Simulation summary

HISS predicts that La2Zn3Si in Fmmm has a unit cell volume (Z = 8) of 1097 Å³.
r2SCAN gives Na3Mg3Hf7TaN14 in R3 a unit cell volume (hexagonal axes, Z = 3) of 964.3 Å³.
PET-OMAD-S (machine-learned potential) predicts that magnesium silicide in Fm-3m has a volume of the conventional unit cell of 252.7 Å³ and a number of atoms in the cell of 12.
PBE predicts that chalcopyrite cadmium tin arsenide has a unit cell volume (16 atoms) of 470.9 Å³.